Simulation summary

r2SCAN+rVV10 predicts that C14H22N8O12 in P-1 has an energy above the convex hull of 452 meV per atom, a cohesive energy of the solid of 4.40 eV per atom and a crystallographic density D_x of 1.73 g cm⁻³.
r2SCAN + spin-orbit coupling predicts that FeRuTe4 in P2/m (remark: The undoped crystal's own electrons and holes change the coefficient by 10 μV/K or more up to 10¹⁹ per cm³ at 600 K and up to 10²⁰ at 900 K, and the second set's often at heavier doping and lower temperature too. Those values hang on the gap, and on giving electrons and holes the same relaxation time. r2SCAN usually makes a gap too narrow) has a Seebeck coefficient α at 300 K without doping of 382 uV/K, a Seebeck coefficient α at 600 K without doping of 147 uV/K and a Seebeck coefficient α at 900 K without doping of 43 uV/K.
SevenNet-0+D3(BJ) (machine-learned potential) gives HfTiN2O in I4mm a mean atomic volume of 15.6 Å3/atom.
HSE06 predicts that a neutral vanadium antisite on the Br site (next to 3 V) in a sheet of V2CdBr6 (27 atoms/cell) (remark: not the ground state; doubtful) has a theoretical largest energy gap near the Fermi level of 1.834 eV, a theoretical energy gap between occupied and unoccupied states of 1.834 eV, a M_tot per cell of 10 Bohr magnetons and a largest atomic spin magnetic moment of 2.596 Bohr magnetons.
HSE06 predicts that PbGeSi6 in Amm2 (remark: doubtful: the gap is so narrow that the bands may be crossed or inverted) has a theoretical E_g^dir of 0.507 eV.
r²SCAN predicts that Y2NbIr4Si3 in P-4m2 has an average QTAIM charge of Y of 1.81 e, an average QTAIM charge of Nb of 1.23 e, an average QTAIM charge of Ir of -1.80 e and an average QTAIM charge of Si of 0.78 e.
r2SCAN+U gives LaY3Cr4O12 in Pm a K/μ of 1.96, a longitudinal speed of sound of 7.51 km s⁻¹, a shear sound velocity of 4.14 km s⁻¹, a Debye-averaged speed of sound of 4.62 km s⁻¹, a θ_D of 614 K and a minimum lattice thermal conductivity of 1.8 W/mK.
r²SCAN predicts that BaBi2Ga2O7 in C2 has a refractive index n for polarisation along θ = 3° from z, φ = 180° from x of 1.811, a n (E ∥ b) of 1.971 and a refractive index n for polarisation along θ = 87° from z, φ = 0° from x of 1.980.
r2SCAN+U+rVV10 gives Na2Mn2Br7 in C2/m an energy above the convex hull of 115 meV per atom and a crystallographic density D_x of 3.39 g cm⁻³.
r²SCAN gives SrAu5 in P6/mmm a number of electrons in occupied 5d states per Au atom of 9.8 and a centre of gravity of the occupied Au 5d states with respect to the Fermi energy of -4.66 eV.
r2SCAN with independent particles and HSE06's gap, where absorption reaches 1 per μm gives ZnGaPS in R3m (remark: by direct transitions alone, 0.44 eV above the indirect gap) an absorption onset (α = 1 μm⁻¹) of 3.23 eV.
r2SCAN+rVV10 predicts that LiPb2BiTe4 in P2/m has an electron effective mass along b of 0.077 m₀, a m_e* at 2° from [101] of 0.15 m₀ and a m_e* at 2° from [10−1] of 0.44 m₀.
r2SCAN with the coupling to phonons gives Y3GaSe2 in Immm a linear specific heat coefficient γ_el (r2SCAN, incl. any SOC correction) of 3.07 mJ/(mol K²).
r²SCAN gives Ni7AlSb2P2 in I4/mmm a Sb quadrupolar coupling magnitude of 66.1 MHz, a highest Sb NQR frequency of 19.8 MHz, a zz component of the P electric-field-gradient tensor in its principal axis system of -2.55 ×10²¹ V/m² and a P quadrupolar asymmetry parameter η_Q of 0.00.
r2SCAN+rVV10 gives the (110) surface of SnGe3Te4 in Pmn21 (ending in half a plane of Te over Ge) a theoretical band gap energy at the crystal face of 0.56 eV.
PBEsol gives KLaZr2O6 in C2/m a VRH shear modulus G of 33.85 GPa, a Hill-averaged Young's modulus of 89.25 GPa, a Poisson's ratio (Hill) of 0.318, a longitudinal sound speed in the polycrystalline material of 5.596 km s⁻¹, a speed of sound (shear waves, polycrystal) of 2.889 km s⁻¹ and a θ_D from elastic constants of 362.9 K.